First-principles data

When MnFeRhAl (space group P-4m2) is calculated with r²SCAN, the E_form is -0.4 eV per atom.
We ran r²SCAN on In₂PdRh₂Sc₅ (space group P4/mbm, No. 127) and found that its E_form is -0.7 eV per atom.
When Li₅PSe (space group P4/mmm, No. 123) is calculated with MS0, the E_form is -1.0 eV per atom.
When Pd16SnSi15 (space group Cm) is calculated with r²SCAN, the E_form is -0.5 eV per atom.
When Ga₂InO₆Sn (space group Pnnm, No. 58) is calculated with r²SCAN, the E_form is -1.8 eV per atom.
We ran PBEsol on Nb2Pd2GeSi (space group Pmc21) and found that its E_form is -0.7 eV per atom.
When N₂Sc₃Y (space group P6₃/mmc, No. 194) is calculated with r²SCAN, the E_form is -1.4 eV per atom.
When AgCuF₆Ni (space group P1̄, No. 2) is calculated with r2SCAN+U, the E_form is -1.8 eV per atom.